Calculated properties

compound	space group	case	theory	result
YInF6	Amm2	(111) surface, against: GaAs	HSE06, with the vacuum from r2SCAN+rVV10	surface HSE06 ionization potential 11.14 eV; surface EA (HSE06) 4.69 eV
AgRhO2	P63/mmc	(10-10) surface, against: TiO2	HSE06, with the vacuum from r2SCAN+rVV10	surface HSE06 ionization potential 5.93 eV; surface EA (HSE06) 3.78 eV
Ca₂CdBr₆(0001) slab	R-3	against: CdTe	HSE06, with the vacuum from r2SCAN+rVV10	surface HSE06 ionization potential 8.06 eV; surface EA (HSE06) 3.45 eV
BeGa2As2I2	P-421m	(001) surface	HSE06, with the vacuum from r2SCAN+rVV10	surface HSE06 ionization potential 5.61 eV; surface EA (HSE06) 3.18 eV
Be₂Al₃As₃I₄(010) slab	C222₁	-	HSE06, with the vacuum from r2SCAN+rVV10	surface HSE06 ionization potential 5.60 eV; surface EA (HSE06) 2.97 eV
Li₂OsO₅(10-11) slab	R32	-	HSE06, with the vacuum from r2SCAN+rVV10	surface HSE06 ionization potential 7.69 eV; EA (HSE06, most stable surface) 4.45 eV
PbSiF₈(100) slab	C2/m	-	HSE06, with the vacuum from r2SCAN+rVV10	surface HSE06 ionization potential 11.85 eV; EA (HSE06, most stable surface) 6.92 eV
uranyl metaborate(001) slab	C2/c	-	HSE06, with the vacuum from r2SCAN+rVV10	surface HSE06 ionization potential 9.24 eV; EA (HSE06, most stable surface) 4.32 eV
UO2(SO4)	P21/c	(001) surface	HSE06, with the vacuum from r2SCAN+rVV10	surface HSE06 ionization potential 9.50 eV; EA (HSE06, most stable surface) 5.16 eV
ThZnPN(0001) slab	R-3m	atoms: as cut	HSE06, with the vacuum from r2SCAN+rVV10	surface HSE06 ionization potential 4.15 eV; surface EA (HSE06) 2.32 eV
YBi₂O₂Cl₅(010) slab	Cmcm	-	HSE06, with the vacuum from r2SCAN+rVV10	surface HSE06 ionization potential 9.57 eV; EA (HSE06, most stable surface) 6.11 eV
rock-salt thallium chloride(100) slab	-	-	HSE06, with the vacuum from r2SCAN+rVV10	surface HSE06 ionization potential 5.49 eV; EA (HSE06, most stable surface) 2.48 eV
W₂Se₂IBr(001) slab	P-4m2	-	HSE06, with the vacuum from r2SCAN+rVV10	surface HSE06 ionization potential 4.95 eV; EA (HSE06, most stable surface) 3.09 eV
lanthanum oxyiodide(001) slab	P4/nmm	-	HSE06, with the vacuum from r2SCAN+rVV10	surface HSE06 ionization potential 6.94 eV; EA (HSE06, most stable surface) 2.53 eV
SrSn₂Br₆(201) slab	C2/m	-	HSE06, with the vacuum from r2SCAN+rVV10	surface HSE06 ionization potential 7.18 eV; surface EA (HSE06) 3.70 eV
Pb₂Ti₇SnO₂₀(010) slab	Cmm2	against: ZnO	HSE06, with the vacuum from r2SCAN+rVV10	surface HSE06 ionization potential 8.20 eV; surface EA (HSE06) 5.68 eV